At the DFT-r2SCAN level, ScW2Mo(110) surface (F-43m) shows a surface energy of 2.4 J/m2.
At the r2SCAN+rVV10 level, Tl8TiO6(10-10) surface (R-3) (remark: perhaps lowered by a distortion) shows a surface energy of 0.3 J/m2.
According to PET-MAD-S 1.6 (machine-learned potential), Ti2Ta2Nb2C3(001) surface (C2/m) (14.5 Å thick film) has a surface energy of 2.5 J/m2.
At the DFT-r2SCAN level, the (101) surface of Hf4CN (I41md) shows a surface energy of 2.3 J/m2.
At the DFT-r2SCAN level, ordered Ta0.5Nb0.5Tc(111) surface (Fm-3m) shows a surface energy of 3.3 J/m2.
According to DFT-r2SCAN, ScV2MoC3H(01-18) surface (R3m) has a surface energy of 1.8 J/m2.
At the DFT-PBEsol level, Li24NiZn7P4(02-21) surface (P3m1) (treated as non-magnetic) shows a surface energy of 0.7 J/m2.
At the DFT-r2SCAN level, the (0001) surface of ErPt6Ga3 (R-3c) shows a surface energy of 1.1 J/m2.